Within r2SCAN, Al<sub>2</sub>W<sub>3</sub>Ti<sub>3</sub> (R32, rhombohedral) is found to have an elastic modulus C<sub>33</sub> of 280.1 GPa, an elastic modulus C<sub>44</sub> of 78.26 GPa, a polycrystalline Poisson's ratio ν (Hill average) of 0.326, a polycrystalline longitudinal elastic wave velocity v<sub>l</sub> of 5.286 km s⁻¹, a S-wave velocity of the polycrystalline material of 2.684 km s⁻¹ and a Debye temperature from elastic constants of 357.3 K.

Within PBE, Co<sub>4</sub>TaSc<sub>3</sub> (Im-3m, cubic) is found to have a crystallographic density D<sub>x</sub> of 7.62 g/cm³, an energy above the convex hull of competing phases of 21 meV atom⁻¹, an atomization energy per atom of 5.39 eV/atom and a DOS at the Fermi level of 0.46 per eV per atom.

Within r2SCAN, PdFeCu<sub>3</sub>O<sub>8</sub> (R-3m, rhombohedral) is found to have a magnetization M of 0.00 μ_B/atom.

Within r²SCAN+rVV10, Sn<sub>2</sub>BiNaTe<sub>4</sub> (Cmmm, orthorhombic) is found to have a crystallographic density D<sub>x</sub> of 6.38 g/cm³, an energy above the convex hull of competing phases of 5 meV atom⁻¹, an atomization energy per atom of 3.04 eV/atom and a DOS at the Fermi level of 0.00 per eV per atom.